First-principles data

* CoNiAs6 [C2/m]: DFT (r2SCAN) formation energy -0.23 eV/atom
* C₃H₁₄N₂O₁₁S₂U [P1̄]: r2SCAN+rVV10 formation energy -1.11 eV/atom
* Na₃BaSr₂Bi₃ [Amm2]: r2SCAN+rVV10 formation energy -0.94 eV/atom
* AgCu₄NiBi₂ [Pm]: DFT-LDA (remark: doubtful: it includes the strain energy of another functional's geometry) formation energy 0.15 eV/atom
* Ti₂SnAsTe₂ [P4̄m2]: r2SCAN+D3(BJ) formation energy -0.58 eV/atom
* Rb₂CmTe₃O₁₂ [C2/m]: DFT (r2SCAN) formation energy -1.59 eV/atom
* Sc₄CoPd₃ [P4/mmm]: DFT (r2SCAN) formation energy -0.77 eV/atom
* CdSn5Te2S4 [C2/m]: DFT (PBEsol) formation energy -0.36 eV/atom
* Sc3Hf2ZrP6 [C2/m]: hybrid DFT (HSE06) formation energy -1.60 eV/atom
* CaCu5-type LaNi5 [P6/mmm]: vdW-DF-cx formation energy -0.28 eV/atom [observed: formation enthalpy = -161.4 kJ/mol, or -0.2788 eV/atom (298 K, Al solution calorimetry)]
* BiMoO₄ [Cmcm]: vdW-DF3-opt2 formation energy -1.88 eV/atom
* PtSnSe₄ [P2/m]: r2SCAN+rVV10 formation energy -0.46 eV/atom
* GeZr₃SnO₁₀ [R3m]: DFT (PBEsol) formation energy -2.63 eV/atom
* BaPt₂Se₃ [P4₁2₁2]: r2SCAN+rVV10 formation energy -1.01 eV/atom
* RbBiZnTe₃ [Cmcm]: hybrid DFT (HSE06) formation energy -0.65 eV/atom
* Y₃ScRh₄Te₄ [P4̄3m]: SCAN (remark: doubtful: it includes the strain energy of another functional's geometry) formation energy -1.26 eV/atom